{"formula": "ZrNbS4", "sg": "P2/m", "xc": "r2SCAN", "conventional cell volume [Å³]": 131.7, "number of formula units Z": 1}
{"formula": "tetragonal perovskite PbTiO3", "xc": "SCAN", "conventional cell volume [Å³]": 63.45, "number of formula units Z": 1}
{"formula": "Nb", "sg": "Im-3m", "xc": "HSE06+D3", "conventional cell volume (2 atoms) [Å³]": 33.84}
{"formula": "AgAl7", "sg": "Fmmm", "xc": "r2SCAN", "conventional cell volume (32 atoms) [Å³]": 518.7}
{"formula": "Ta5NbS8", "sg": "Pm", "xc": "PET-MAD-S 1.6 (machine-learned potential)", "conventional cell volume (14 atoms) [Å³]": 268.3}
{"formula": "BAlN2", "sg": "P-4m2", "xc": "PBE", "conventional cell volume [Å³]": 32.83, "number of formula units Z": 1}
{"formula": "rock-salt CdS", "sg": "Fm-3m", "xc": "r2SCAN", "conventional cell volume (Z = 4) [Å³]": 162.2}
{"formula": "CaZrGe2O7", "sg": "C2", "xc": "r2SCAN", "conventional cell volume [Å³]": 296.7, "number of atoms in the cell": 22, "volume per atom [Å³]": 13.49}
{"formula": "Sr3CaTe4", "sg": "Cmmm", "xc": "r2SCAN+rVV10", "conventional cell volume (16 atoms) [Å³]": 572.2}
{"formula": "CrNbN2", "sg": "P4/mmm", "xc": "MACE-MPA-0 (machine-learned potential)", "conventional cell volume (Z = 1) [Å³]": 40.11, "volume per atom [Å³]": 10.03}
{"formula": "Cu3SiO4", "sg": "C2", "xc": "r2SCANh", "conventional cell volume (16 atoms) [Å³]": 175.0, "volume per atom [Å³]": 10.94}
{"formula": "GaAlAsBi", "sg": "Pmm2", "xc": "PET-MAD-S 1.6 (machine-learned potential)", "conventional cell volume (4 atoms) [Å³]": 109.0}
{"formula": "Ga4N2PAs", "sg": "Pm", "xc": "PET-OMat-S (machine-learned potential)", "conventional cell volume (8 atoms) [Å³]": 133.8}
{"formula": "KAuO2", "sg": "P21/c", "xc": "PBEsol", "conventional cell volume [Å³]": 127.7, "number of formula units Z": 2}
{"formula": "Fr2VAs2", "sg": "Ibam", "xc": "r2SCAN+rVV10", "conventional cell volume (Z = 4) [Å³]": 735.8}
{"formula": "Ba2Au5As3", "sg": "P-4m2", "xc": "PBEsol", "conventional cell volume [Å³]": 235.4, "number of formula units Z": 1}
{"formula": "Sr4RhAg2", "sg": "C2/m", "xc": "r2SCAN", "conventional cell volume [Å³]": 471.5, "number of formula units Z": 2}
{"formula": "CaIr2Sn7", "sg": "I4/mmm", "xc": "BLYP", "conventional cell volume [Å³]": 518.1, "number of formula units Z": 2}
{"formula": "K3WO4F", "sg": "P-43m", "xc": "r2SCAN", "conventional cell volume [Å³]": 179.8, "number of atoms in the cell": 9, "volume per atom [Å³]": 19.98}
{"formula": "Sr2MgMn2P2O2", "sg": "I4/mmm", "xc": "r2SCAN", "conventional cell volume [Å³]": 302.6, "number of formula units Z": 2, "volume per atom [Å³]": 16.81}
{"formula": "HfNbO4", "sg": "P-4m2", "xc": "MACE-MPA-0 (machine-learned potential)", "conventional cell volume (Z = 1) [Å³]": 66.34}
{"formula": "BeLi2Br4", "sg": "I-42m", "xc": "PET-OMAD-S (machine-learned potential)", "conventional cell volume [Å³]": 361.9, "number of atoms in the cell": 14}
{"formula": "Zn2SSe", "sg": "Pmc21", "xc": "Stillinger-Weber (force field)", "conventional cell volume [Å³]": 171.8, "number of atoms in the cell": 8}
{"formula": "Al3InP2As2", "sg": "Fmm2", "xc": "GFN1-xTB (tight binding)", "conventional cell volume [Å³]": 720.3, "number of atoms in the cell": 32}
{"formula": "elpasolite Cs2NaYF6", "sg": "Fm-3m", "xc": "PET-OMAD-S+D3(BJ) (machine-learned potential)", "conventional cell volume (Z = 4) [Å³]": 705.2, "volume per atom [Å³]": 17.63}
{"formula": "HgZnSe2", "sg": "P63mc", "xc": "Stillinger-Weber (force field)", "conventional cell volume [Å³]": 202.2, "number of formula units Z": 2}
{"formula": "TaBeB4", "sg": "P6/mmm", "xc": "PBE", "conventional cell volume (Z = 1) [Å³]": 50.16}
{"formula": "Sc2MoZn5", "sg": "I4mm", "xc": "r2SCAN+rVV10", "conventional cell volume (Z = 2) [Å³]": 257.0}
{"formula": "Cu2ZnI4", "sg": "P-42m", "xc": "r2SCAN+rVV10", "conventional cell volume [Å³]": 211.4, "number of formula units Z": 1}
{"formula": "Sr3InGaSi2", "sg": "Imm2", "xc": "r2SCAN", "conventional cell volume (Z = 2) [Å³]": 399.6, "volume per atom [Å³]": 28.54}
{"formula": "Zn3Te2I2", "sg": "I-42d", "xc": "r2SCAN+rVV10", "conventional cell volume (Z = 16) [Å³]": 3534}
{"formula": "SrZn3O4", "sg": "R-3m", "xc": "PBE", "conventional cell volume (hexagonal axes, Z = 3) [Å³]": 278.7}